Simulation summary

At the r2SCAN+rVV10 level, HgMnMg₂Te₄ [P3m1] (remark: not the ground state) shows a unit cell volume of 266.3 Å³ and a number of atoms in the cell of 8. At the r2SCAN+U level, Ba₂CmMoO₆ [P1̄] shows a volume of the unit cell of 154.5 Å³, a number of atoms in the cell of 10 and a volume per atom of 15.45 Å³. According to r²SCAN, Cd₃LiKO₄ [Cm] has a conventional cell volume of 270.7 Å³ and a number of atoms in the cell of 18. At the r2SCAN+D4 level, Ta₃Te₄Se₂ [C2/m] shows a volume of the unit cell of 464.0 Å³, a number of formula units Z of 2 and a volume per atom of 25.78 Å³. At the PET-MAD-S 1.6+D3(BJ) (machine-learned potential) level, Ga4P3Sb [Amm2] shows a volume of the unit cell of 350.6 Å³ and a number of formula units Z of 2. According to r²SCAN, PbIn₄Sr₆ [P4/mmm] has a volume of the unit cell (Z = 1) of 398.9 Å³. According to r²SCAN, Ag2GaAl2 [R-3m] has a unit-cell volume (hexagonal axes, Z = 3) of 249.4 Å³ and a volume per atom of 16.63 Å³. At the r2SCAN+rVV10 level, KCu3Te2 [C2/m] shows a cell volume V (24 atoms) of 546.0 Å³. At the r²SCAN level, PtGa [P-62m] shows a unit cell volume (Z = 3) of 105.4 Å³. According to r2SCAN+U+rVV10, FeThI5Br [P1] has a volume of the unit cell (Z = 1) of 314.7 Å³ and a volume per atom of 39.34 Å³. At the OFR2 level, ZnNiAs [F4̄3m] shows a cell volume V (12 atoms) of 176.1 Å³. At the LDA level, MnGeN₂ (manganese germanium nitride) [P6₃/mmc] shows a conventional cell volume of 80.55 Å³ and a number of atoms in the cell of 8.